DFT results

## LaMg8Al4 (I4/mmm), (310)-oriented surface
r2SCAN results
surface energy γ: 0.80 J m-2

## Sr2CuRhO5 (Cmc21)
r2SCAN results
shear modulus: 50.1 GPa
elastic modulus: 129 GPa
Poisson's ratio σ: 0.29
crystallographic density Dx: 6.02 g cm⁻³
bulk modulus −V(∂P/∂V): 95.7 GPa
universal anisotropy index A^U: 0.36

## Na2GaI3 (Immm)
PET-MAD-S 1.6 (machine-learned potential) results
average volume per atom: 34.1 Å3/atom

## La4IrSn (C2/c)
r2SCAN results
principal EFG component Vzz at the Sn site: 5.56 ×10²¹ V/m²
asymmetry parameter η of the Sn EFG tensor: 0.13

## MgCdTe2 (P3m1), Cd on Te's site, site 1a at 0 0 0.63, in the growth that favours it most
r²SCAN+rVV10 with HSE06 band edges results
energy of defect formation with the Fermi level at the gap centre: 2.23 eV

## thenardite (Na2SO4) (Fddd), at 300 K
r2SCAN results
CV/V: 2.34 MJ/(m³ K)
third-order anharmonic force in classically sampled thermal configurations as a percent of the harmonic force: 14

## WPd2Ag (P4/mmm)
r2SCAN results
bare intraband plasma frequency ħω_p: 6.12 eV
lowest principal unscreened plasma frequency: 5.31 eV
position of the lowest plasmon resonance: 23.21 eV
−Re(ε)/Im(ε) at a wavelength of 633 nm: 0.30
fraction of incident sunlight absorbed by an opaque specimen: 35 %
daylight transmittance of a 10 nm film: 24 %

## Na2Hg(CO3)2 (R-3)
r2SCAN results
shear modulus: 15.3 GPa
elastic modulus: 42.6 GPa
Poisson's ratio σ: 0.39
crystallographic density Dx: 4.67 g cm⁻³
bulk modulus −V(∂P/∂V): 63.0 GPa
universal anisotropy index A^U: 2.5

## AlInSbBi (Pmm2), biaxial ε∥ = -1.6%, (010) plane
PET-OMAD-S+D3(BJ) (machine-learned potential) results
average volume per atom: 31.4 Å3/atom

## erbium selenite (P-1), T = 300 K
r2SCAN results
median free path ℓ of the phonons that carry heat: 28 nm
median heat-carrier speed: 2.3 km/s
median lifetime of heat-carrying phonons: 9.0 ps

## Zn8PdPt (P4/m)
LDA results
density of states within about 0.2 eV of the Fermi energy: 0.207 states/eV per atom

## Zr2Ru5AlB2 (P4/mbm)
r2SCAN results
mean Bader effective charge QB of Zr: 1.70 e
mean Bader effective charge QB of Ru: -0.90 e
mean Bader effective charge QB of Al: 1.79 e
mean Bader effective charge QB of B: -0.35 e

## Sr2IrPdAl4 (Amm2)
r2SCAN results
Sr 4d PDOS at EF (states/eV/Sr atom): 0.46
Ir 5d PDOS at EF (states/eV/Ir atom): 0.43
Pd 4d PDOS at EF (states/eV/Pd atom): 0.13
Al 3p PDOS at EF (states/eV/Al atom): 0.42

## ordered Sr0.5Ca1.5Sn (Pmc21)
r2SCAN results
CBM effective mass: 0.27 m_e

## Gd2Hf2O5S2 (I4/mmm), T = 600 K
r2SCAN results
phonon frequency below which 50% of the heat is carried for a grain size of 100 nm: 69 cm-1
phonon frequency below which 90% of the heat is carried for a grain size of 100 nm: 298 cm-1

## AgCoIrF6 (P-31c), at 300 K
r²SCAN+U results
median phonon group velocity (heat-carrying modes, κ_max direction): 1.3 km/s
median lifetime of heat-carrying phonons along the direction of highest thermal conductivity: 4.8 ps